First-principles data

tetragonal Sn2Mg2BaO7 (space group I4/mmm) was studied in r²SCAN, where its calculated energy gap equals 2.2 eV.

Within HSE06, triclinic C19H17NaO19Zn3 (space group P1) is found to have a calculated energy gap of 4.7 eV.